{"formula": "MgMn2P2", "sg": "P-3m1, No. 164", "xc": "DFT-r2SCAN", "magnetization M [Bohr magnetons per atom]": 0.00}
{"formula": "La2CuO4", "sg": "P4/nmm, No. 129", "xc": "DFT-r2SCAN", "magnetization M [Bohr magnetons per atom]": 0.00}
{"formula": "SrMgZnN2", "sg": "Pnma, No. 62", "xc": "HSEsol", "magnetization M [Bohr magnetons per atom]": 0.00}
{"formula": "In3SeS2", "sg": "Cm", "xc": "r²SCAN+rVV10", "magnetization M [Bohr magnetons per atom]": 0.00}
{"formula": "KFe2P4", "sg": "I4/mmm, No. 139", "xc": "DFT-r2SCAN", "magnetization M [Bohr magnetons per atom]": 0.15}
{"formula": "YCuPb", "sg": "P63mc", "xc": "DFT-r2SCAN", "magnetization M [Bohr magnetons per atom]": 0.00}
{"formula": "Be2ZrSiN4", "sg": "I-42m", "xc": "DFT-r2SCAN", "magnetization M [Bohr magnetons per atom]": 0.00}
{"formula": "CsPb2F5", "sg": "P-3m1, No. 164", "xc": "DFT-HSE06", "magnetization M [Bohr magnetons per atom]": 0.00}
{"formula": "Cu2Mg(BO3)2", "sg": "Pnnm", "xc": "DFT-r2SCAN", "magnetization M [Bohr magnetons per atom]": 0.00}
{"formula": "Li2InPb", "sg": "Fm-3m", "xc": "DFT-r2SCAN", "magnetization M [Bohr magnetons per atom]": 0.00}
{"formula": "Eu3SnI8", "sg": "P-3m1, No. 164", "xc": "r²SCAN+rVV10", "remark": "the magnetic order is undecided", "magnetization M [Bohr magnetons per atom]": 1.75}
{"formula": "EuMg(SO4)2", "sg": "P-3, No. 147", "xc": "DFT-r2SCAN", "remark": "the magnetic order is undecided", "magnetization M [Bohr magnetons per atom]": 0.58}
{"formula": "Rb3Sb2Br9", "sg": "P-3m1", "xc": "r²SCAN+rVV10", "magnetization M [Bohr magnetons per atom]": 0.00}
{"formula": "MgO", "xc": "DFT-HSE06", "magnetization M [Bohr magnetons per atom]": 0.00}
{"formula": "Sr3Sc2P4", "sg": "C2/c, No. 15", "xc": "DFT-r2SCAN", "magnetization M [Bohr magnetons per atom]": 0.00}
{"formula": "MnSnTe2", "sg": "I4_1/amd, No. 141", "xc": "DFT-r2SCAN", "magnetization M [Bohr magnetons per atom]": 0.00}
{"formula": "RbAu(IO3)4", "sg": "P1, No. 1", "xc": "DFT-r2SCAN", "magnetization M [Bohr magnetons per atom]": 0.00}
{"formula": "CdCo2Ge", "sg": "Fm-3m, No. 225", "xc": "DFT-r2SCAN", "magnetization M [Bohr magnetons per atom]": 0.42}
{"formula": "CaBe2Sb2", "sg": "P-3m1, No. 164", "xc": "DFT-r2SCAN", "magnetization M [Bohr magnetons per atom]": 0.00}
{"formula": "Cu6I5Br", "sg": "P3m1, No. 156", "xc": "r²SCAN+D3", "magnetization M [Bohr magnetons per atom]": 0.00}
{"formula": "Mg2Si", "sg": "Pnma", "xc": "LAK", "magnetization M [Bohr magnetons per atom]": 0.00}
{"formula": "cubic Co3O4", "xc": "r²SCAN+U", "magnetization M [Bohr magnetons per atom]": 0.00}
{"formula": "V2F7", "sg": "Imma", "xc": "r²SCAN+rVV10", "magnetization M [Bohr magnetons per atom]": 0.33}
{"formula": "Ba2TaN3", "sg": "C2/c, No. 15", "xc": "r²SCAN+rVV10", "magnetization M [Bohr magnetons per atom]": 0.00}